## Po1 Se2 [C2/m]
HSE06+D3 results
calculated smallest direct gap: 0.92 eV
density: 7.50 g/cm^3
E_hull (compound itself excluded from the hull): 42 meV per atom

## Na3 Sc2 Se6 Y1 [C2/m]
r2SCAN meta-GGA results
calculated smallest direct gap: 2.38 eV